Simulation summary

With HSE06, we obtain for CoCuAl4O8 [F-43m] (remark: another spin order may be lower) a magnetic moment per formula unit of 4.00 μB.
Calculations on Sc$_{2}$Zr$_{5}$O$_{13}$ [R3] with HSE06 yield a magnetic moment of 0.00 μB per formula unit.
With r2SCAN+rVV10, we obtain for Zn(OH)$_{2}$ [Cm] a net moment per formula unit of 0.00 μB.
With r2SCAN, we obtain for Ta2Co3Ge [P63/mmc] a total magnetic moment of 0.00 μB per formula unit.
Calculations on C10H12Cl2CuN4O2 [P-1] with r2SCAN+rVV10 yield a net magnetic moment per f.u. of 0.00 Bohr magnetons.
Calculations on Ti2Cu4Al [R-3m] with r2SCAN yield a net moment of 0.00 μB/formula unit.
Calculations on NaRhP [P4/nmm] with r2SCAN yield a magnetic moment per formula unit of 0.00 μB.
With r2SCAN, we obtain for Na2Sr2Ti4VSi2O16(PO4) [P1] a magnetic moment of 0.00 μB/formula unit.
With r2SCAN+rVV10, we obtain for Zn$_{2}$GaSe$_{2}$ [Pmm2] a net moment of 0.00 μB/formula unit.
Calculations on AgF2 [C2] with r2SCAN yield a magnetic moment of 0.00 μB/formula unit.
With HSE06+D3, we obtain for SbSeBr [Pnma] a total magnetic moment per formula unit of 0.00 μB.
Calculations on Lu$_{3}$Co$_{2}$Si$_{3}$ [Cmcm] with r2SCAN (remark: the magnetic order is undecided) yield a magnetic moment of 0.00 μB per formula unit.
Calculations on GeSe$_{2}$ [Fdd2] with r2SCAN+rVV10 yield a magnetic moment of 0.00 μB per formula unit.
Calculations on MnGa$_{2}$S$_{4}$ [P-3m1] with rVV10 (remark: not the ground state) yield a net moment of 4.92 μB/formula unit.
Calculations on Zr3N4 [Pnma] with r2SCAN yield a total spin moment per formula unit of 0.00 μB.
Calculations on Rb2GaTe3O12 [R-3m] with r2SCAN yield a net moment per formula unit of 1.00 μB.
With r2SCAN+U, we obtain for CsCrF$_{3}$ [P4/mmm] a magnetic moment of 0.00 μB/formula unit.
With r2SCAN+rVV10, we obtain for Rb$_{2}$PbO$_{2}$ [P-1] a net magnetic moment per f.u. of 0.00 Bohr magnetons.
Calculations on ScVB$_{4}$ [Cmmm] with r2SCAN yield a net magnetic moment of 0.00 μB/formula unit.
Calculations on CeNi$_{2}$GeN [Cmcm] with r2SCAN yield a magnetic moment of 0.00 μB/formula unit.
Calculations on YbO [Fm-3m] with r2SCAN yield a magnetic moment of 0.00 μB/formula unit.
With r2SCAN+rVV10, we obtain for La$_{5}$Sn$_{2}$NTe [P4/mmm] a magnetic moment of 0.35 μB/formula unit.
Calculations on CoCu$_{2}$Al$_{3}$ [P4/mmm] with r2SCAN yield a total magnetic moment of 0.73 μB/formula unit.
With HSE06, we obtain for Cr$_{2}$AgS$_{4}$ [C2/m] a net moment per formula unit of 5.06 μB.
With r2SCAN, we obtain for CrMn$_{3}$Rh$_{12}$ [P4/mmm] a total magnetic moment of 2.28 μB per formula unit.
With r2SCAN+rVV10, we obtain for MgC [P2$_{1}$/m] a net magnetic moment of 0.00 μB per formula unit.
Calculations on LaRuSbO6 [P312] with PBEsol (remark: another spin order may be lower) yield a magnetic moment of 2.00 μB/formula unit.
With r2SCAN+D4, we obtain for Lu2YC [P63mc] (remark: the magnetic order is undecided) a magnetic moment of 0.53 μB per formula unit.
Calculations on SrCuC [C2/m] with r2SCAN yield a net magnetic moment of 0.00 μB/formula unit.
Calculations on HgSi$_{2}$F$_{6}$ [P2$_{1}$/c] with r2SCAN+D4 yield a net magnetic moment per f.u. of 0.00 Bohr magnetons.
Calculations on SrCaRu$_{2}$O$_{6}$ [I-42m] with r2SCAN+D3(BJ) (remark: another spin order may be lower) yield a magnetic moment per formula unit of 4.0 μB.
Calculations on Li$_{3}$InNb$_{8}$O$_{22}$ [P1] with r2SCANh yield a net moment of 0.00 μB/formula unit.